formula & space group & case & method & result \\
\hline
tetragonal LaC₂ & I4/mmm, tetragonal & (110) facet, 5.5 Å thick film & GGA-PBEsol & surface energy 0.7 J/m² \\
Zr₂MnIrSi₂ & Pmc2₁, orthorhombic & - & r²SCAN & compression modulus 169 GPa \\
AlBNAs & R3m & - & GGA-PBEsol & wavenumber of the lowest-lying optical phonon at the Brillouin zone centre (negative if imaginary) 151.5 cm^-1; average κL at room temperature 131.8 W/(m K); phonon thermal conductivity κph in the plane normal to c at room temperature 154.4 W/(m K); lattice thermal conductivity in the c direction at room temperature 86.71 W/(m K); isotropic average of the lattice thermal conductivity tensor at room temperature in the absence of isotopic disorder 133.1 W/(m K) \\
FrCuCl₃ & C2/c, monoclinic & - & r2SCAN+rVV10 & largest atom-resolved magnetic moment 0.59 Bohr magnetons; magnetisation μ0M 0.00 T; energy by which FM order is favored over the best competing order -3 meV per magnetic atom \\